First-principles data

InAlSb<sub>2</sub> (R3m, no. 160), at 600 K
functional: r²SCAN+rVV10
median mean free path of heat carriers: 53 nm
v<sub>median</sub> of heat-carrying phonons: 2.0 km/s
κ-weighted median phonon relaxation time: 30 ps

ZnInGaO<sub>4</sub> (R3m, no. 160), at 600 K
functional: r²SCAN
median mean free path of heat carriers: 50 nm
v<sub>median</sub> of heat-carrying phonons: 3.1 km/s
κ-weighted median phonon relaxation time: 16 ps

double perovskite Sr<sub>2</sub>LuIrO<sub>6</sub>, at 600 K
functional: r²SCAN
median mean free path of heat carriers: 10 nm
v<sub>median</sub> of heat-carrying phonons: 2.6 km/s
κ-weighted median phonon relaxation time: 3.6 ps

LaInPO (R-3m), at 600 K
functional: r²SCAN
median mean free path of heat carriers: 47 nm
v<sub>median</sub> of heat-carrying phonons: 2.5 km/s
κ-weighted median phonon relaxation time: 17 ps

BaSrCu2O4 (Amm2), at 300 K
functional: r²SCAN
median mean free path of heat carriers: 17 nm
v<sub>median</sub> of heat-carrying phonons: 2.6 km/s
κ-weighted median phonon relaxation time: 6.7 ps

Zn<sub>2</sub>Cr<sub>3</sub>O<sub>8</sub> (P6<sub>3</sub>mc, no. 186), at 300 K
functional: r²SCAN+U
median mean free path of heat carriers: 50 nm
v<sub>median</sub> of heat-carrying phonons: 3.7 km/s
κ-weighted median phonon relaxation time: 10 ps

Sm<sub>2</sub>O<sub>2</sub>Te (I4/mmm, no. 139), at 300 K
functional: r²SCAN
median mean free path of heat carriers: 9.9 nm
v<sub>median</sub> of heat-carrying phonons: 2.4 km/s
κ-weighted median phonon relaxation time: 5.3 ps

Mn5CrO8 (C2/m), at 600 K
functional: r²SCAN+U
median mean free path of heat carriers: 26 nm
v<sub>median</sub> of heat-carrying phonons: 3.4 km/s
κ-weighted median phonon relaxation time: 6.7 ps

Dy<sub>3</sub>GaO<sub>6</sub> (Cmc2<sub>1</sub>, no. 36), at 600 K
functional: r²SCAN
median mean free path of heat carriers: 29 nm
v<sub>median</sub> of heat-carrying phonons: 2.6 km/s
κ-weighted median phonon relaxation time: 9.6 ps

IrGe (Pnma, no. 62), at 300 K
functional: r²SCAN
median mean free path of heat carriers: 28 nm
v<sub>median</sub> of heat-carrying phonons: 2.2 km/s
κ-weighted median phonon relaxation time: 11 ps

Ba<sub>2</sub>Cu<sub>2</sub>O<sub>5</sub> (Pna2<sub>1</sub>, no. 33), at 300 K
functional: r²SCAN
median mean free path of heat carriers: 38 nm
v<sub>median</sub> of heat-carrying phonons: 1.7 km/s
κ-weighted median phonon relaxation time: 17 ps

Cs<sub>2</sub>HfGe<sub>3</sub>O<sub>9</sub> (P6<sub>3</sub>/m, no. 176), at 300 K
functional: r²SCAN
median mean free path of heat carriers: 16 nm
v<sub>median</sub> of heat-carrying phonons: 2.2 km/s
κ-weighted median phonon relaxation time: 7.1 ps

GeIrTe (P2<sub>1</sub>/c, no. 14), at 300 K
functional: r²SCAN
median mean free path of heat carriers: 97 nm
v<sub>median</sub> of heat-carrying phonons: 2.5 km/s
κ-weighted median phonon relaxation time: 36 ps

hexagonal Dy3CuSnSe7 (P6_3), at T = 600 K
functional: r²SCAN
median mean free path of heat carriers: 5.3 nm
v<sub>median</sub> of heat-carrying phonons: 1.6 km/s
κ-weighted median phonon relaxation time: 3.3 ps

MnPdTeO<sub>6</sub> (P-31c, no. 163), at 600 K
functional: r²SCAN+U
median mean free path of heat carriers: 19 nm
v<sub>median</sub> of heat-carrying phonons: 3.0 km/s
κ-weighted median phonon relaxation time: 6.2 ps

Bi<sub>4</sub>Ru<sub>2</sub>O<sub>11</sub> (P-1, no. 2), at 300 K
functional: r²SCAN
median mean free path of heat carriers: 22 nm
v<sub>median</sub> of heat-carrying phonons: 2.0 km/s
κ-weighted median phonon relaxation time: 10 ps